Calculated properties

Formula  Symmetry  Functional  Remark  Result
LiNi2BiO4  C2/m  PBE+U  another spin order may be lower  total spin moment per formula unit 2.0 μB
NbCuSiSb  P1  r²SCAN+rVV10  -  total magnetic moment 0.00 μB/formula unit
RuInI₆  C2  PBEsol+SOC  -  magnetic moment per formula unit 0.88 μB
Gd₁₁Y₅O₂₄  C2  r2SCAN  -  total spin moment 7.00 μB per formula unit